{"compound": "Cs4MnSe4", "space_group": "Ama2, no. 40", "method": "r²SCAN+rVV10", "volume [Å³/atom]": 38.6}
{"compound": "SrCaSb", "space_group": "P4/nmm", "method": "r²SCAN+rVV10", "remark": "the magnetic order is undecided", "largest atomic moment [μB]": 0.24, "magnetisation [T]": 0.11, "size of the spin polarisation at Fermi level [%]": 98, "lead of parallel spins over the best other order [meV per magnetic atom]": 3}
{"compound": "Mg6Ir7Al16", "space_group": "Fm-3m, no. 225", "method": "r²SCAN", "formation energy [eV/atom]": -0.70}
{"compound": "CsNbB2O6", "space_group": "Cm, no. 8", "method": "optB86b-vdW", "calculated band gap [eV]": 3.26}
{"compound": "WMo3SeTe7", "space_group": "P3m1", "system": "neutral Mo vacancy (site 1 of 3), 36-atom cell", "method": "HSE", "remark": "doubtful: the moment doesn't fit the electron count, so bands are partly filled on this k-mesh", "calculated gap between filled and empty levels [eV]": 0.000, "net spin moment of the cell [μB]": 2.5, "largest spin moment on one atom [μB]": 0.370}
{"compound": "K2TiIrO6", "space_group": "Fm-3m, no. 225", "method": "r²SCAN", "density [g/cm³]": 5.85, "cohesive energy [eV/atom]": 4.98, "states at Fermi level [per eV per atom]": 0.115}
{"compound": "antiperovskite Sr3NSb", "method": "GGA-PBEsol", "Poisson's ratio (Hill average)": 0.179, "longitudinal speed of sound in a polycrystal [km/s]": 4.635, "transverse speed of sound in a polycrystal [km/s]": 2.899, "elastic Debye temperature [K]": 316.9}
{"compound": "vacancy-ordered double perovskite thallium zirconium chloride", "expt.": "density 4.65 g/cm³", "method": "r²SCAN", "density [g/cm³]": 4.64, "energy above competing phases [meV/atom]": -81, "cohesive energy [eV/atom]": 3.73}